Simulation summary

* Pt2Te in P63/mmc: CHGNet 0.3.0 (machine-learned potential) unit cell volume (Z = 2) 119.4 Å³, volume per atom 19.89 Å³
* Cs<sub>4</sub>Ca<sub>2</sub>Te<sub>3</sub>S in Cm: DFT-LDA unit cell volume 867.2 Å³, number of formula units Z 2
* CaMgSe<sub>2</sub> in R-3m: r2SCAN+rVV10 volume of the conventional unit cell (hexagonal axes) 275.4 Å³, number of formula units Z 3
* AgBaGdTe<sub>3</sub> in Cmcm: r2SCAN+rVV10 cell volume 776.9 Å³, number of formula units Z 4
* calcite lutetium borate in R-3c: DFT (PBEsol) unit cell volume (hexagonal axes, 30 atoms) 337.2 Å³, volume per atom 11.24 Å³
* LaB<sub>4</sub>C<sub>4</sub> in P-6m2: MS1 unit cell volume (Z = 1) 117.2 Å³
* CsLuRuH<sub>6</sub> in F-43m: DFT (PBEsol) volume of the unit cell (Z = 4) 434.7 Å³
* LuBiO4 in P21/c: DFT (PBEsol) conventional cell volume (Z = 4) 310.3 Å³
* Sr4Se2BrCl3 in Cm: PET-MAD-S 1.6 (machine-learned potential) unit cell volume (20 atoms) 637.1 Å³
* TiMo<sub>3</sub>N<sub>4</sub> in P2/m: DFT (PBE) cell volume 79.75 Å³, number of formula units Z 1
* Ir2Pt2Cu3 in C2/m: PET-OMat-S (machine-learned potential) unit cell volume (Z = 2) 194.5 Å³, volume per atom 13.89 Å³
* La2IrCuSb4 in P-4m2: DFT (PBE) unit cell volume (Z = 1) 204.4 Å³, volume per atom 25.55 Å³
* Sn<sub>3</sub>InO in Cmcm: MACE-MPA-0 (machine-learned potential) volume of the unit cell 473.5 Å³, number of atoms in the cell 20
* VFe<sub>15</sub>P<sub>64</sub> in C2: r2SCAN meta-GGA unit cell volume (Z = 2) 2278 Å³
* TaPd in P4/nmm: DFT (PBEsol) unit-cell volume 64.44 Å³, number of atoms in the cell 4
* BaInGe2Se6 in C2/c: r2SCAN+rVV10 volume of the unit cell (Z = 4) 1125 Å³